First-principles data

tetragonal CrO (chromium oxide) (space group P42/mmc) (transition: Néel) was studied in r²SCAN linear response, where its linear-response Curie–Weiss temperature Θ_CW equals -581 K, its energy width of the spin-wave dispersion from a linear-response (LR) calculation equals 127 meV and its magnon velocity v_m calculated by the linear-response method equals 41.2 km/s. TiAl3 (space group P4/mmm) was studied in GGA-PBEsol, where its (ρλ)_c equals 9.427 10⁻¹⁶ Ω m².